DFT-r2SCAN predicts that Cu2HfTeSe2 (C2/m) has an electron effective mass of 0.71 m0.
r²SCAN+U+rVV10 predicts that VBr3 (#2) has an electron effective mass of 5.10 m0.
LAK predicts that RbTlO2 (#166) has an electron effective mass of 0.31 m0.
r²SCAN+rVV10 predicts that Ca(SeH)I (#186) has an electron effective mass of 0.73 m0.
TASK gives ordered In1.5Ga0.5STe2 (#1) an electron effective mass of 0.29 m0.
r²SCAN+rVV10 predicts that C13H8BrI2NO (#2) has an electron effective mass of 8.80 m0.
r²SCAN+rVV10 gives BaB2H6 (R3m) an electron effective mass of 0.95 m0.
DFT-r2SCAN gives BaMgP2O7 (#14) an electron effective mass of 0.53 m0.
DFT-r2SCAN predicts that ordered Ba2InAl0.5Ga0.5O5 (#44) has an electron effective mass of 0.29 m0.
r²SCAN+U gives K8Co3O8 (#12) an electron effective mass of 47.00 m0.
DFT-r2SCAN predicts that Mg2GeSe4 (#62) has an electron effective mass of 0.50 m0.
DFT-r2SCAN gives CdHfTiO5 (#36) (remark: doubtful) an electron effective mass of 3.96 m0.
DFT-r2SCAN gives Li2Mg2TeO6 (C2/m) an electron effective mass of 0.60 m0.
DFT-PBEsol gives KBa2O6I (#148) an electron effective mass of 0.62 m0.
r²SCAN+U predicts that NiGa2O4 (#8) has an electron effective mass of 0.29 m0.
DFT-r2SCAN predicts that Li2AcRhH8 (P-3m1) has an electron effective mass of 0.51 m0.
r²SCAN+U gives Mg30MnVO32 (#123) an electron effective mass of 0.37 m0.
DFT-PBEsol predicts that SrZrSO6 (P312) has an electron effective mass of 0.60 m0.
DFT-PBEsol gives Zr2Si5C7 (#160) an electron effective mass of 0.30 m0.
DFT-HSE06 gives Zn5S2SeTe2 (I-4m2) an electron effective mass of 0.16 m0.
M06-SX predicts that Ba4BiTe2I (I4/mmm) (remark: doubtful) has an electron effective mass of 0.32 m0.
mTASK gives cotunnite (PbCl2) an electron effective mass of 0.89 m0.
r²SCAN+rVV10 predicts that KTl2GaCl6 (#164) has an electron effective mass of 0.78 m0.
optPBE-vdW predicts that K2Li2TeSe (Pmc21) has an electron effective mass of 0.26 m0.
DFT (LDA) predicts that TiSi2O6 (C2) (+3.6% uniaxial strain along [010], other dimensions held) (remark: doubtful) has an electron effective mass of 5.20 m0.
rVV10 predicts that C26H34N4 (#2) has an electron effective mass of 2.21 m0.
r²SCAN+D4 predicts that BeZn4S4Se (R3m) has an electron effective mass of 0.21 m0.
r²SCAN+rVV10 gives CsH2Br3 (#15) an electron effective mass of 0.38 m0.
r²SCAN+rVV10 gives La2SiCl2 (#164) an electron effective mass of 0.40 m0.
HSE12s gives LiLa2AgO2S2 (#115) an electron effective mass of 0.38 m0.
DFT-r2SCAN gives K2TlPO4 (#44) (under biaxial strain of +1.5% in the (001) plane) (remark: doubtful) an electron effective mass of 0.98 m0.
r²SCAN+rVV10 predicts that Ba2CdTe2F2 (#115) has an electron effective mass of 0.32 m0.